DFT results

Task: estimate the PET-OMat-S (machine-learned potential) result for AgIn$_2$AsSe$_2$ (I$\bar{4}$m2).
Answer: C$_{44}$ 23.13 GPa, ν$_H$ 0.329, polycrystalline P-wave velocity 3.548 km/s, transverse sound velocity v$_t$ of the polycrystalline aggregate 1.792 km/s and Debye temperature from elastic constants 194.1 K

Task: estimate the MACE-MPA-0+D3(BJ) (machine-learned potential) result for Rb$_2$SBr$_4$ (I4/mmm).
Answer: C$_{44}$ 7.21 GPa, ν$_H$ 0.243, polycrystalline P-wave velocity 2.651 km/s, transverse sound velocity v$_t$ of the polycrystalline aggregate 1.544 km/s and Debye temperature from elastic constants 152.4 K

Q: What does PET-OMAD-S (machine-learned potential) give for Cs$_2$Ca$_2$AsP (P4mm)?
A: The C$_{44}$ is 7.34 GPa, the ν$_H$ is 0.278, the polycrystalline P-wave velocity is 3.259 km/s, the transverse sound velocity v$_t$ of the polycrystalline aggregate is 1.806 km/s and the Debye temperature from elastic constants is 183.8 K.

Q: What does PET-MAD-S 1.6 (machine-learned potential) give for Hg$_7$Se$_3$Te$_4$ (R3m)?
A: The C$_{44}$ is 9.99 GPa, the ν$_H$ is 0.372, the polycrystalline P-wave velocity is 2.699 km/s, the transverse sound velocity v$_t$ of the polycrystalline aggregate is 1.219 km/s and the Debye temperature from elastic constants is 127.6 K.

Task: estimate the SevenNet-0 (machine-learned potential) result for Y$_2$Pt$_4$ZnAl$_3$ (P$\bar{4}$m2).
Answer: C$_{44}$ 22.06 GPa and ν$_H$ 0.440

Q: What does PBEsol give for MgBePb$_2$As$_4$ (I$\bar{4}$)?
A: The C$_{44}$ is 31.08 GPa, the ν$_H$ is 0.307, the polycrystalline P-wave velocity is 3.714 km/s, the transverse sound velocity v$_t$ of the polycrystalline aggregate is 1.959 km/s and the Debye temperature from elastic constants is 220.7 K.

Q: What does PET-MAD-S 1.6 (machine-learned potential) give for CdMg$_4$S$_4$Se (R3m)?
A: The C$_{44}$ is 16.17 GPa, the ν$_H$ is 0.352, the polycrystalline P-wave velocity is 5.262 km/s, the transverse sound velocity v$_t$ of the polycrystalline aggregate is 2.512 km/s and the Debye temperature from elastic constants is 292.1 K.

Task: estimate the PET-OMat-S (machine-learned potential) result for CoNi$_3$Ge$_2$ (P4mm).
Answer: C$_{44}$ 29.96 GPa, ν$_H$ 0.383, polycrystalline P-wave velocity 5.134 km/s, transverse sound velocity v$_t$ of the polycrystalline aggregate 2.234 km/s and Debye temperature from elastic constants 325.3 K

Q: What does PBEsol give for ZrZn3 (Pm-3m)?
A: The C$_{44}$ is 79.03 GPa, the free-carrier plasma energy averaged over all directions is 4.779 eV, the ρ$_{0λ}$ averaged over transport directions is 10.51 10⁻¹⁶ Ω m², the ν$_H$ is 0.295, the polycrystalline P-wave velocity is 4.895 km/s and the transverse sound velocity v$_t$ of the polycrystalline aggregate is 2.639 km/s.

Task: estimate the MACE-MPA-0 (machine-learned potential) result for Cu$_5$S$_4$Te (I$\bar{4}$).
Answer: C$_{44}$ 26.45 GPa, ν$_H$ 0.386, polycrystalline P-wave velocity 4.354 km/s, transverse sound velocity v$_t$ of the polycrystalline aggregate 1.876 km/s and Debye temperature from elastic constants 235.5 K

Task: estimate the MACE-MPA-0 (machine-learned potential) result for Nb$_3$Zn$_2$In (P4/mmm).
Answer: C$_{44}$ 103.6 GPa, ν$_H$ 0.324, polycrystalline P-wave velocity 5.250 km/s, transverse sound velocity v$_t$ of the polycrystalline aggregate 2.681 km/s and Debye temperature from elastic constants 346.1 K

Q: What does PET-OMAD-S+D3(BJ) (machine-learned potential) give for Cs$_2$GeClBr$_5$ (I4mm)?
A: The C$_{44}$ is 12.95 GPa, the ν$_H$ is 0.253, the polycrystalline P-wave velocity is 2.515 km/s, the transverse sound velocity v$_t$ of the polycrystalline aggregate is 1.447 km/s and the Debye temperature from elastic constants is 153.9 K.